Simulation summary

When Zr3Mn2Rh in P4/mmm, #123 is calculated with DFT-r2SCAN, the conventional cell volume is 109.9 Å³, the number of atoms in the cell is 6 and the volume per atom is 18.32 Å³. When HfNbN2 in C2 is calculated with DFT-PBEsol, the cell volume V (Z = 8) is 350.1 Å³ and the volume per atom is 10.94 Å³. We ran r²SCAN+U on Sr2MnGe2O7 in P-421m and found that its cell volume V (24 atoms) is 366.0 Å³ and its volume per atom is 15.25 Å³. We ran DFT-PBE on KNa5O3 in P21/m, #11 and found that its cell volume V (Z = 2) is 286.9 Å³ and its volume per atom is 15.94 Å³. When CdHgZnSe3 in P3m1 is calculated with PET-MAD-S 1.6 (machine-learned potential), the cell volume V (Z = 1) is 162.1 Å³. When Cu3In in P-3m1 is calculated with PET-MAD-S 1.6 (machine-learned potential), the conventional cell volume (Z = 1) is 58.38 Å³ and the volume per atom is 14.60 Å³. When La2SbO5 in P-1, #2 is calculated with r²SCAN+rVV10, the unit cell volume (32 atoms) is 516.5 Å³. When Hf4C3N in Pm-3m is calculated with DFT-r2SCAN, the conventional cell volume (Z = 1) is 98.08 Å³.